First-principles data

V3W4Mo in #123 by r2SCAN meta-GGA -> average partial charge on vanadium by Bader partitioning 0.75 e, average partial charge on tungsten by Bader partitioning -0.57 e, average partial charge on molybdenum by Bader partitioning 0.01 e
MgV2S4 in #12 by HSE06 hybrid DFT (remark: doubtful: a missing or small moment may come from starting with too little spin, or none) -> E_form -1.2 eV/atom